First-principles data

Calculations on Y₆WO₁₂ [R3̄] with DFT-r2SCAN yield a unit cell volume (hexagonal axes) of 769.5 Å³, a number of atoms in the cell of 57 and a volume per atom of 13.50 Å³.

With PBE0, we obtain for Ruddlesden-Popper Sr₂HfO₄ [I4/mmm] a unit cell volume (Z = 2) of 213.2 Å³ and a volume per atom of 15.23 Å³.

Calculations on La₂PtSe [P4/mmm] with r2SCAN+SOC yield a unit cell volume (Z = 1) of 113.0 Å³.

With PET-OMAD-S (machine-learned potential), we obtain for SnPb₅C₂Ge₄ [C2] a unit cell volume (Z = 2) of 630.0 Å³.

With r2SCAN+rVV10, we obtain for MnGa₂Te₃S [P1] a unit cell volume of 200.4 Å³, a number of formula units Z of 1 and a volume per atom of 28.63 Å³.

With PET-OMat-S (machine-learned potential), we obtain for VMoN₂ [Imm2] a unit cell volume of 75.23 Å³ and a number of atoms in the cell of 8.

With PBEsol+U, we obtain for K₂MnCl₄Br₂ [I4/mmm] a unit cell volume (Z = 2) of 474.5 Å³.

Calculations on ZrPt [Cmcm] with DFT-PBEsol yield a unit cell volume (Z = 4) of 149.5 Å³.